When MoB₂O₆ (space group P2/m, no. 10) is calculated with r²SCAN, the cell volume per atom is 14.3 Å3/atom.
When Co₁₂Pt₃Fe (space group P4/mmm, no. 123) is calculated with EAM (force field), the elastic stiffness constant C44 is 92.62 GPa, the Voigt-Reuss-Hill Poisson ratio ν_VRH is 0.368, the polycrystalline longitudinal sound velocity is 4.608 km s⁻¹, the polycrystalline shear wave velocity is 2.103 km s⁻¹ and the Debye temperature from elastic wave velocities is 311.1 K.
We ran r²SCAN on filled beta-Mn-type Pd₂Mo₃N and found that its photon-energy span of the hyperbolic band is 0.00 eV, its CIELAB chroma C*ab is 1, its L* is 84.6, its a* (redness/greenness) is 1, its b* value is 1 and its lowest of the three principal plasma energies is 1.48 eV.
When LaMn2 (space group Fd-3m) (on the lattice of LaAl2) is calculated with r²SCAN, the magnetization M is 2.23 μB/atom.
We ran r²SCAN on the AlGa₃N₄(010) surface (space group Pmn2₁, no. 31) and found that its surface IP is 5.91 eV.
We ran HSE06 on interstitial lithium (Liᵢ) in cubic cuprous nitride and found that its (+1/0) defect level above the top of the valence band is 0.85 eV and its (+1/0) defect level below the bottom of the conduction band is 0.02 eV.
When ZnAgTe₂ (space group I4̄2d, no. 122) (at 300 K) is calculated with r²SCAN+rVV10, the 100 × F_cubic/F_harmonic at classical thermal displacements is 28, the percent 4-phonon contribution to τ⁻¹ of heat-carrying phonons is 27 and the percentage contribution of tunneling to thermal conductivity is 5.
When the 3d core orbital of barium in Sn₃Ba₄O₁₀ (space group I4/mmm, no. 139) (reference: barium, in space group 229) is calculated with r²SCAN, the binding energy below the valence band edge is 777.81 eV, the core-level shift is -2.69 eV, the ΔBE (initial-state contribution) is -4.55 eV and the screening contribution to ΔEB is 1.86 eV.
When BaCaZnTe3 (space group Cmcm) is calculated with HSE06+SOC, the ratio of a-axis electrical conductivity to relaxation time at 900 K without doping is 0.00015 ×10¹⁸ per Ω m s, the intrinsic b-axis conductivity normalised by the relaxation time τ at 900 K is 5.6e-05 ×10¹⁸ per Ω m s and the σcc/τ at zero doping and T = 900 K is 5.4e-05 ×10¹⁸ per Ω m s.
When Ga₅RuHf (space group P4/mmm, no. 123) is calculated with r²SCAN, the B0 is 123 GPa.
We ran PBEsol+SOC on InNiTh (space group P6̄2m, no. 189) and found that its phonon energy at 50% accumulation of the 77 K electrical resistivity is 9.0 meV.
We ran r²SCAN with HSE06 band edges on a phosphorus substitutional on silicon (P_Si) in LaSiBO₅ stillwellite (space group P3₁, no. 144) and found that its (+1/-1) defect level above the top of the valence band is 4.80 eV, its (+1/-1) defect level below the bottom of the conduction band is 2.38 eV, its (-1/-3) defect level above the top of the valence band is 5.82 eV and its (-1/-3) defect level below the bottom of the conduction band is 1.36 eV.
We ran r²SCAN on Cu₂Ir₂Ca₃Si₄ (space group Immm, no. 71) and found that its B0 is 107 GPa.
When Ti3CSe (space group Cmcm) is calculated with r²SCAN, the absorptive part of the interband relative permittivity at 3 eV is 12 and the absorptive part of the interband relative permittivity at 5 eV is 9.7.
When Ca2LaRu (space group Cmcm) is calculated with r²SCAN+rVV10, the minimum La–Ru interatomic distance is 2.54 Å and the minimum Ca–Ru interatomic distance is 3.11 Å.
When Cs₂RbFeC₆N₆ (space group P2₁/c, no. 14) is calculated with r²SCAN, the site-resolved magnetic moment (Fe) is 0.87 μB.
We ran r²SCAN+rVV10 on the copper aluminum disulfide (110)/rubidium auride oxide (110) interface and found that its work per unit area to separate the interface into two free surfaces is 0.378 J m-2 and its smallest cross-interface atomic separation is 3.37 Å.
We ran GLLB-SC on GaBaSb (space group P3m1, no. 156) and found that its direction-averaged hole mass mh (harmonic mean) is 0.340 m_0.
We ran r²SCAN on Ga₄Pt₃RhLa₂ (space group P4̄m2, no. 115) and found that its shear modulus of elasticity is 33.5 GPa, its Young modulus is 92.4 GPa, its lateral contraction ratio ν is 0.38, its crystallographic density Dx is 10.7 g/cm³, its bulk modulus under hydrostatic loading is 130 GPa and its elastic anisotropy index Aᵁ is 0.27.
When an aluminum-site vacancy (V_Al) in 3R-copper(I) aluminate is calculated with r²SCAN with HSE06 band edges (remark: further charges may be stable), the unpaired electron count at charge -1 is 2, the unpaired electron count at charge -2 is 1 and the unpaired electron count at charge -3 is 0.00.
When PtFe₅Cr (space group R3m, no. 160) is calculated with SevenNet-l3i5 (machine-learned potential), the B0 is 244 GPa.
We ran r²SCAN on amorphous B₁₈Fe₇₁Mo₁₁ (remark: a learned potential made the glass) and found that its harmonic cV at 100 K is 0.219 J/(g K), its harmonic cV at 150 K is 0.308 J/(g K), its harmonic cV at 200 K is 0.360 J/(g K), its harmonic cV at 250 K is 0.393 J/(g K), its harmonic cV at 300 K is 0.414 J/(g K) and its harmonic cV at 400 K is 0.439 J/(g K).
We ran r²SCAN on Am₂Be₂GeO₇ (space group P4̄2₁m, no. 113) and found that its cell volume per atom is 11.7 Å3/atom.
We ran r²SCAN on cobalt thiogallate (space group I4̄2m, no. 121) (remark: without LO-TO splitting) and found that its maximum zone-center phonon frequency (no LO-TO splitting) is 369 cm-1.